* Y2Pd3PtAl4 (#115): r²SCAN DOS at EF 0.66 per eV per atom
* HfTi3Zn2 (#123): r²SCAN DOS at EF 0.82 per eV per atom
* ZrPt (#62): r²SCAN DOS at EF 0.65 per eV per atom
* V7Fe6 (#166): r²SCAN DOS at EF 0.85 per eV per atom
* ThCu2Ge2 (I4/mmm): r²SCAN DOS at EF 0.31 per eV per atom
* Mo4Rh5Zn (P4/mmm): r²SCAN DOS at EF 0.50 per eV per atom
* YIrGa (#62): r²SCAN DOS at EF 0.54 per eV per atom
* Sr5Nb5O16 (Pmn21): r²SCAN DOS at EF 0.16 per eV per atom
* V2Fe3Co4 (#12): r²SCAN DOS at EF 0.76 per eV per atom
* Sm2CoGe2 (C2/m): r²SCAN DOS at EF 0.54 per eV per atom
* IrVTe4 (#8): r2SCAN+rVV10 DOS at EF 0.49 per eV per atom
* Sr2AgAu3Sn4 (P-4m2): r²SCAN DOS at EF 0.35 per eV per atom
* La4Zn3Si (#123): r²SCAN DOS at EF 0.95 per eV per atom
* Pd2O3 (C2/m): r²SCAN DOS at EF 0.15 per eV per atom
* Y2Ir3Al9 (#63): r²SCAN DOS at EF 0.31 per eV per atom
* La2MgNi3As4 (P-4m2): r²SCAN DOS at EF 0.38 per eV per atom
* ZrPd9Ga2 (P4/mmm): r²SCAN DOS at EF 0.54 per eV per atom
* ScMgSn (#129): r²SCAN DOS at EF 0.52 per eV per atom
* Sr3Au4Sn7 (#12): r²SCAN DOS at EF 0.36 per eV per atom
* SrCa6Mg5 (#65): r²SCAN DOS at EF 0.81 per eV per atom